YHSe (P-6m2); r2SCAN; 50 K vibrational entropy 4.5 J/(mol K); 100 K vibrational entropy 20.4 J/(mol K); 200 K vibrational entropy 48.3 J/(mol K); 298 K vibrational entropy 67.8 J/(mol K); 600 K vibrational entropy 108.9 J/(mol K); 1000 K vibrational entropy 143.7 J/(mol K)
MoFeSb (F-43m); r2SCAN; hull distance 229 meV per atom; cohesion energy 4.05 eV atom⁻¹; density of states at the Fermi level 0.77 per eV per atom; γ_band 5.43 mJ/(mol K²); ρ 9.05 g/cm3; DFT+SOC formation energy 0.232 eV atom⁻¹
monoclinic Mo2VSe6 (C2/m); PBEsol+DMFT; coefficient of the T-linear term in the electronic heat capacity 19.539 mJ/(mol K²)
Ag2ZnBi (P4/mmm); r2SCAN; hull distance 140 meV per atom; cohesion energy 2.26 eV atom⁻¹; density of states at the Fermi level 0.28 per eV per atom; γ_band 2.64 mJ/(mol K²); ρ 10.11 g/cm3; DFT+SOC formation energy 0.129 eV atom⁻¹